First-principles data

Crystal & Symmetry & Method & Result \\
\hline
SrAlH5 & Pbcm & r²SCAN & electrons per atom (filled shells, Al 3p) 2.1; band centre from the valence band top (filled shells, Al 3p) -3.13 eV; electrons per atom (filled shells, H 1s) 1.3; band centre from the valence band top (filled shells, H 1s) -2.39 eV \\
TiTaCAs & P-6m2 & r²SCAN & electrons per atom (filled shells, Ti 3d) 2.9; band centre from the Fermi level (filled shells, Ti 3d) -2.75 eV; electrons per atom (filled shells, Ta 5d) 3.9; electrons per atom (filled shells, C 2p) 3.4; band centre from the Fermi level (filled shells, C 2p) -4.22 eV; electrons per atom (filled shells, As 4s) 1.5 \\
Rb3Tb2DyO6 & C2/m & r²SCAN & electrons per atom (filled shells, Rb 4p) 5.9; band centre from the valence band top (filled shells, Rb 4p) -9.98 eV; electrons per atom (filled shells, Tb 5d) 1.3; band centre from the valence band top (filled shells, Tb 5d) -1.59 eV; electrons per atom (filled shells, Dy 5d) 1.3; band centre from the valence band top (filled shells, Dy 5d) -1.58 eV \\
NiRuRhIr & R3m & r²SCAN & electrons per atom (filled shells, Ir 5d) 7.8; band centre from the Fermi level (filled shells, Ir 5d) -4.09 eV \\
Ta4Ru5Ga & P4/mmm & r²SCAN & electrons per atom (filled shells, Ta 5d) 3.7; band centre from the Fermi level (filled shells, Ta 5d) -3.62 eV; electrons per atom (filled shells, Ru 4d) 7.3; band centre from the Fermi level (filled shells, Ru 4d) -3.42 eV; electrons per atom (filled shells, Ga 4s) 1.0; band centre from the Fermi level (filled shells, Ga 4s) -8.05 eV \\
NiFeCl5 & C2/c & r2SCAN+U+rVV10 & electrons per atom (filled shells, Ni 3d) 8.3; band centre from the valence band top (filled shells, Ni 3d) -3.34 eV; electrons per atom (filled shells, Fe 3d) 5.8; band centre from the valence band top (filled shells, Fe 3d) -5.95 eV; electrons per atom (filled shells, Cl 3p) 5.5; band centre from the valence band top (filled shells, Cl 3p) -2.19 eV \\
Y2Nb3Si4 & P41212 & r²SCAN & electrons per atom (filled shells, Y 4d) 2.3; band centre from the Fermi level (filled shells, Y 4d) -2.33 eV; electrons per atom (filled shells, Nb 4d) 4.4; band centre from the Fermi level (filled shells, Nb 4d) -2.13 eV; electrons per atom (filled shells, Si 3p) 2.9; band centre from the Fermi level (filled shells, Si 3p) -2.99 eV \\
PbTa3S6 & P63/mcm & r²SCAN & electrons per atom (filled shells, Pb 6s) 1.9; band centre from the Fermi level (filled shells, Pb 6s) -8.03 eV; electrons per atom (filled shells, Pb 6p) 1.4; electrons per atom (filled shells, Ta 5d) 3.9; electrons per atom (filled shells, S 3p) 4.5; band centre from the Fermi level (filled shells, S 3p) -3.93 eV \\
cubic RbSrCl3 & - & r2SCAN+rVV10 & electrons per atom (filled shells, Rb 4p) 6.0; band centre from the valence band top (filled shells, Rb 4p) -9.10 eV; electrons per atom (filled shells, Cl 3p) 5.8; band centre from the valence band top (filled shells, Cl 3p) -0.79 eV \\
Ta3MoGa2C2 & P3m1 & r²SCAN & electrons per atom (filled shells, Ga 4p) 2.2; band centre from the Fermi level (filled shells, Ga 4p) -3.58 eV; electrons per atom (filled shells, C 2p) 3.2; band centre from the Fermi level (filled shells, C 2p) -5.53 eV \\
La3YSc4O12 & Pm & r²SCAN & electrons per atom (filled shells, La 5d) 1.2; band centre from the valence band top (filled shells, La 5d) -2.09 eV; electrons per atom (filled shells, La 4f) 0.2; band centre from the valence band top (filled shells, La 4f) -1.19 eV; electrons per atom (filled shells, Y 4d) 1.1; band centre from the valence band top (filled shells, Y 4d) -2.08 eV \\
Cs2CeSnSe4 & P2/m & r2SCAN+rVV10 & electrons per atom (filled shells, Cs 5p) 6.0; band centre from the valence band top (filled shells, Cs 5p) -9.02 eV; electrons per atom (filled shells, Ce 5d) 2.1; electrons per atom (filled shells, Ce 4f) 1.0; band centre from the valence band top (filled shells, Ce 4f) -1.15 eV; electrons per atom (filled shells, Sn 5s) 1.9 \\
Mg2IrAu & P4/mmm & r²SCAN & electrons per atom (filled shells, Ir 5d) 8.6; band centre from the Fermi level (filled shells, Ir 5d) -2.28 eV; electrons per atom (filled shells, Au 5d) 9.8; band centre from the Fermi level (filled shells, Au 5d) -5.20 eV \\
ZrRhSn & P-62m & r²SCAN & electrons per atom (filled shells, Zr 4d) 2.9; band centre from the Fermi level (filled shells, Zr 4d) -2.66 eV; electrons per atom (filled shells, Rh 4d) 8.4; band centre from the Fermi level (filled shells, Rh 4d) -3.06 eV; electrons per atom (filled shells, Sn 5s) 1.3; band centre from the Fermi level (filled shells, Sn 5s) -8.52 eV \\
Rb2Ag2SrBr6 & C2/m & r2SCAN+rVV10 & electrons per atom (filled shells, Rb 4p) 6.0; band centre from the valence band top (filled shells, Rb 4p) -9.83 eV; electrons per atom (filled shells, Ag 4d) 9.9; band centre from the valence band top (filled shells, Ag 4d) -2.31 eV; electrons per atom (filled shells, Br 4p) 5.7; band centre from the valence band top (filled shells, Br 4p) -1.77 eV \\
Zr2Ru5ZnSi2 & P4/mbm & r²SCAN & electrons per atom (filled shells, Si 3p) 2.7; band centre from the Fermi level (filled shells, Si 3p) -4.38 eV \\